Crystal & Space group & Theory & Result \\
\hline
SnGeO4 & Cmmm, no. 65 & PET-MAD-S 1.6 (machine-learned potential) & unit-cell volume 128.2 Å³; number of atoms in the cell 12 \\
BaPt2Al & Pmmn, no. 59 & DFT-r2SCAN & unit-cell volume (Z = 2) 190.2 Å³; volume per atom 23.77 Å³ \\
SnGe3O8 & C2/m, no. 12 & DFT-PBEsol & unit-cell volume (24 atoms) 242.0 Å³ \\
NbW3SSe7 & P3m1, no. 156 & r²SCAN+D3(BJ) & unit-cell volume 246.2 Å³; number of atoms in the cell 12 \\
TaNb2Ru6Pt3 & C2/m, no. 12 & WC & unit-cell volume (Z = 2) 352.1 Å³ \\
VS2 & P-3m1, no. 164 & DFT (LDA) & unit-cell volume (3 atoms) 46.77 Å³ \\
In2Au6SnSb & Pmm2, no. 25 & PET-MAD-S 1.6 (machine-learned potential) & unit-cell volume 213.5 Å³; number of atoms in the cell 10 \\
Sn2GeSeTe2 & P3m1 & DFT-PBE & unit-cell volume 178.3 Å³; number of atoms in the cell 6 \\
Y3InN4 & R-3m, no. 166 & vdW-DF-cx & unit-cell volume (hexagonal axes) 337.7 Å³; number of formula units Z 3 \\
rhombohedral boron subnitride B13N2 & - & PET-MAD-S 1.6 (machine-learned potential) & unit-cell volume (hexagonal axes, Z = 3) 321.2 Å³ \\
In2Al2N3P & P3m1, no. 156 & SevenNet-l3i5 (machine-learned potential) & unit-cell volume 117.6 Å³; number of atoms in the cell 8 \\
Mg2CdZn2S5 & I-4m2, no. 119 & r²SCAN+rVV10 & unit-cell volume 432.6 Å³; number of formula units Z 2 \\
InGa6P3As4 & R3m, no. 160 & DFT-r2SCAN & unit-cell volume (hexagonal axes) 941.9 Å³; number of formula units Z 3 \\
Ti4ZnAlC2 & Amm2, no. 38 & MACE-MPA-0 (machine-learned potential) & unit-cell volume 222.9 Å³; number of atoms in the cell 16 \\
Y2Sc2O & P4/mmm & r²SCAN-L & unit-cell volume 108.6 Å³; number of formula units Z 1 \\
InAl2BP4 & Amm2, no. 38 & DFT-r2SCAN & unit-cell volume (16 atoms) 311.3 Å³ \\